DFT results

Q: What does r²SCAN+rVV10 with HSE06 band edges give for CaMg$_2$Bi$_2$(0001) grown on ZnPtF$_6$(01-12)?
A: The valence band step from ZnPtF$_6$ to CaMg$_2$Bi$_2$ is 3.88 eV and the conduction band step from ZnPtF$_6$ to CaMg$_2$Bi$_2$ is 0.183 eV.

Task: estimate the r²SCAN+rVV10 with HSE06 band edges result for LaCuO$_2$(01-12) grown on Cu$_2$CdSiTe$_4$(103), lattice match 2.
Answer: valence band step from Cu$_2$CdSiTe$_4$ to LaCuO$_2$ -1.99 eV and conduction band step from Cu$_2$CdSiTe$_4$ to LaCuO$_2$ 0.685 eV